DFT results

Task: estimate the r2SCAN+rVV10 with HSE06 band edges result for monolayer WSe2 on HfSiS (remark: this method failed a lab check: a barrier's change between two contacts, against spectra).
Answer: Schottky barrier Φ<sub>n</sub> 1.24 eV and Schottky barrier Φ<sub>p</sub> 0.509 eV

Q: What does r2SCAN+rVV10 with HSE06 band edges give for monolayer SnS2 on Pt(110) (remark: the sheet didn't stay whole; this method failed a lab check: a barrier's change between two contacts, against spectra)?
A: The Schottky barrier Φ<sub>n</sub> is 0.293 eV and the Schottky barrier Φ<sub>p</sub> is 2.17 eV.

Task: estimate the r2SCAN+rVV10 with HSE06 band edges result for a cubic RhSi (100) contact on monoclinic AlGa<sub>3</sub>N<sub>4</sub> (010) [wurtzite (11-20)] (remark: this method failed a lab check: a barrier's change between two metals on one substrate).
Answer: Schottky barrier Φ<sub>n</sub> 1.42 eV and Schottky barrier Φ<sub>p</sub> 2.31 eV

Task: estimate the r2SCAN+rVV10 with HSE06 band edges result for Fd-3m ZrW2(110) on F-43m BN(110) (remark: this method failed a lab check: a barrier's change between two metals on one substrate).
Answer: Schottky barrier Φ<sub>n</sub> 3.03 eV and Schottky barrier Φ<sub>p</sub> 2.76 eV

Q: What does r2SCAN+rVV10 with HSE06 band edges give for Pt(001) on Si3N4(0001) (β-silicon nitride structure)?
A: The Schottky barrier Φ<sub>n</sub> is 4.19 eV.

Task: estimate the r2SCAN+rVV10 with HSE06 band edges result for a cubic Al (111) contact on trigonal Li<sub>2</sub>ZrF<sub>6</sub> (10-11), fit 4 (remark: this method failed a lab check: a barrier's change between two metals on one substrate).
Answer: Schottky barrier Φ<sub>n</sub> 0.727 eV and Schottky barrier Φ<sub>p</sub> 8.26 eV

Task: estimate the r2SCAN with HSE06 band edges result for Si (110) covered by Ti<sub>5</sub>Si<sub>3</sub>, with interfacial As (remark: this method failed its lab check).
Answer: Schottky barrier Φ<sub>n</sub> 0.27 eV and Schottky barrier Φ<sub>p</sub> 0.85 eV

Task: estimate the r2SCAN+rVV10 with HSE06 band edges result for the AgMg (110)–baddeleyite-structured ZrO<sub>2</sub> (001) interface.
Answer: Schottky barrier Φ<sub>n</sub> 0.87 eV

Q: What does r2SCAN+rVV10 with HSE06 band edges give for a cubic NbN (100) contact on rhombohedral Al<sub>2</sub>O<sub>3</sub> (01-12) (remark: this method failed a lab check: a barrier's change between two metals on one substrate)?
A: The Schottky barrier Φ<sub>n</sub> is 3.59 eV and the Schottky barrier Φ<sub>p</sub> is 4.60 eV.

Task: estimate the r2SCAN result for Ga in place of Si at the interface of NiSi(101) on Si(111) (1.95×10¹⁴ per cm²) (remark: an idealized interface; this method failed its lab check).
Answer: n-type Schottky barrier Φ<sub>Bn</sub> 0.50 eV and SBH for holes 0.28 eV

Q: What does r2SCAN+rVV10 with HSE06 band edges give for Fm-3m Co2FeAl(110) on P-4m2 InGaP2(100) [zincblende (110)] (remark: this method failed a lab check: a barrier's change between two metals on one substrate)?
A: The Schottky barrier Φ<sub>n</sub> is 0.54 eV and the Schottky barrier Φ<sub>p</sub> is 1.24 eV.

Task: estimate the r2SCAN+rVV10 with HSE06 band edges result for a tetragonal TaMoN (001) contact on cubic BeS (100) (remark: this method failed a lab check: a barrier's change between two metals on one substrate).
Answer: Schottky barrier Φ<sub>n</sub> 1.37 eV and Schottky barrier Φ<sub>p</sub> 2.71 eV